| Formula | Symmetry | Functional | Remark | Result |
|---|---|---|---|---|
| NaAsF6 | Fm-3m, cubic | r2SCAN meta-GGA | - | volume of the unit cell (Z = 4) 519.0 Å³ |
| InGaAl2N4 | Pmm2, orthorhombic | PET-OMat-S (machine-learned potential) | - | volume of the conventional unit cell 96.94 Å³; number of formula units Z 1; volume per atom 12.12 Å³ |
| Li2CuNbS4 | P-42m, tetragonal | r2SCAN meta-GGA | - | volume of the unit cell (Z = 1) 201.3 Å³ |
| Ta5Ga2C3 | R-3m, rhombohedral | r2SCAN meta-GGA | - | volume of the conventional unit cell (hexagonal axes, 30 atoms) 405.9 Å³; volume per atom 13.53 Å³ |
| Ag12Sn3Sb | Fmm2, orthorhombic | PET-OMat-S (machine-learned potential) | - | unit cell volume (64 atoms) 1251 Å³ |
| Zn2Hg2Se3Te | Pm, monoclinic | DFT (PBEsol) | - | volume of the conventional unit cell 214.5 Å³; number of formula units Z 1 |
| In3Al2Ga2N2As5 | Cm, monoclinic | PET-OMat-S (machine-learned potential) | - | unit cell volume (28 atoms) 606.8 Å³ |
| TiSi3O8 | P3m1, trigonal | rigid-ion Morse (force field) | - | unit cell volume (12 atoms) 221.8 Å³ |
| MgZn4Cd3S2Se2Te4 | P1, triclinic | MACE-MPA-0+D3(BJ) (machine-learned potential) | - | unit cell volume (16 atoms) 434.8 Å³ |
| In5GaP5As | P3m1, trigonal | vdW-DF-cx | - | conventional cell volume (12 atoms) 308.3 Å³ |
| SiO2 | P212121 | r2SCAN meta-GGA | - | cell volume V 346.5 Å³; number of atoms in the cell 24 |
| Ge2ICl3 | Pm, monoclinic | r2SCAN+rVV10 | - | unit cell volume 175.4 Å³; number of atoms in the cell 6 |
| B4SbP3 | P-43m, cubic | PET-OMat-S+D3(BJ) (machine-learned potential) | - | unit cell volume 102.8 Å³; number of formula units Z 1; volume per atom 12.85 Å³ |
| YSc2InN | P4/mmm, tetragonal | r2SCAN+D3(BJ)-ATM | - | unit-cell volume 95.31 Å³; number of atoms in the cell 5 |
| Li2AgSb | F-43m | PET-MAD-S 1.6 (machine-learned potential) | - | unit cell volume 289.5 Å³; number of atoms in the cell 16 |
| tetragonal BaTiO3 | P4mm | AM05 | - | volume of the unit cell (Z = 1) 64.14 Å³ |
| In2Au4SbAs | I4/mmm | DFT (PBEsol) | - | unit-cell volume 344.2 Å³; number of atoms in the cell 16 |
| ZnHfF6 | R-3, rhombohedral | r2SCAN meta-GGA | - | unit cell volume (hexagonal axes) 347.3 Å³; number of atoms in the cell 24; volume per atom 14.47 Å³ |
| TiWCAs | P63mc | DFT (PBEsol) | - | unit cell volume 103.6 Å³; number of atoms in the cell 8 |
| cubic Laves phase ScAl2 | - | DFT (PBE) | - | volume of the unit cell (24 atoms) 436.3 Å³; volume per atom 18.18 Å³ |
| MoMn2C | C2/c | r2SCAN meta-GGA | - | unit cell volume (Z = 4) 193.8 Å³ |
| PtCoGeSi | Pm | DFT (PBE) | - | volume of the conventional unit cell 114.6 Å³; number of atoms in the cell 8 |
| AgGaO2 | R3m | rev-vdW-DF2 | - | unit cell volume (hexagonal axes) 162.9 Å³; number of atoms in the cell 12 |
| CsPbCO3F | P-6m2, hexagonal | PET-OMat-S (machine-learned potential) | - | cell volume V (Z = 1) 131.8 Å³; volume per atom 18.83 Å³ |
| MoPo2Se2 | P-6m2, hexagonal | r2SCAN+rVV10 | - | unit cell volume 138.8 Å³; number of atoms in the cell 5 |
| MnS | P63mc, hexagonal | r2SCAN meta-GGA | not the ground state | volume of the unit cell 90.03 Å³; number of formula units Z 2 |
| CaGa2Al | I41/amd, tetragonal | r2SCAN+rVV10 | - | volume of the unit cell 654.1 Å³; number of formula units Z 8 |
| Na4TiSnO6 | C2, monoclinic | MACE-MPA-0 (machine-learned potential) | - | volume of the unit cell (Z = 4) 578.4 Å³ |
| In3Ga2As5 | R3m, rhombohedral | DFT (PBEsol) | - | unit-cell volume (hexagonal axes) 779.3 Å³; number of formula units Z 3 |
| Si | - | PET-OMAD-S (machine-learned potential) | - | cell volume V (8 atoms) 160.4 Å³ |
| Mg2AgGaSe4 | I-42m, tetragonal | r2SCAN meta-GGA | - | cell volume (Z = 2) 409.4 Å³ |
| Ni3Sn | I4/mmm, tetragonal | optB88-vdW | - | cell volume 105.9 Å³; number of formula units Z 2 |